Simulation summary

MnKP2S7 [C2]
functional: PBE
mean Mn-site bond distance (CN = 6): 2.470 Å